Computed values

Ca1 Fe1 La1 O6 Sb1 [P1] by r2SCAN+U, for one domain at 0 K -> abs(d_33) 0.5 pC/N